{"formula": "Co4Pt3", "sg": "No. 139", "xc": "DFT-r2SCAN", "average volume per atom [Å3/atom]": 13}
{"formula": "NaBa3Si23", "sg": "Pm-3n", "xc": "DFT-r2SCAN", "450 nm reflectance [%]": 45, "550 nm reflectance [%]": 32, "633 nm reflectance [%]": 27, "650 nm reflectance [%]": 28}
{"formula": "CaMg(SO4)2", "sg": "No. 164", "xc": "r2SCAN shifted to the HSE06 gap", "refractive index in the long-wavelength limit": 1.59, "high-frequency dielectric constant": 2.53, "RI at 589 nm": 1.60, "long-wavelength Δn": 0.005, "birefringence (λ = 589 nm)": 0.005, "Abbe's number": 83}
{"formula": "dwornikite (NiSO4·H2O)", "case": "at T = 300 K", "xc": "r2SCAN+U", "median vg of heat-carrying phonons [km s⁻¹]": 2.9}
{"formula": "K2NaMoF6", "sg": "No. 225", "case": "(110) slab, top layer 2 F, then K2NaMoF2", "xc": "r2SCAN+U", "occupied surface-state energy relative to the VBM [eV]": 0.65, "depth of empty surface states below the conduction band minimum [eV]": 0.21, "half the trace of the surface stress tensor (tensile positive) [N/m]": -0.3}
{"formula": "EuPdCd", "sg": "No. 62", "xc": "DFT-r2SCAN", "cadmium 4d occupation number per atom": 9.9, "centre of gravity of the occupied Cd 4d states with respect to the Fermi energy [eV]": -9.06}
{"formula": "SiS2-type BeI2", "xc": "r2SCAN+rVV10", "elastic constant C44 [GPa]": 7.8, "elastic constant C55 [GPa]": 4.8, "elastic constant C66 [GPa]": 9.4}
{"formula": "Cu6OF11", "sg": "P1", "xc": "DFT-r2SCAN", "average volume per atom [Å3/atom]": 11}